First-principles data

AgBSe2 (I-42d, no. 122)
functional: r²SCAN with HSE06 band edges
n-type doping limit below the CBM: 2.06 eV

V2Te2O9 (P21/c, no. 14)
functional: r²SCAN with HSE06 band edges
remark: only lower bounds
n-type doping limit below the CBM: 0.17 eV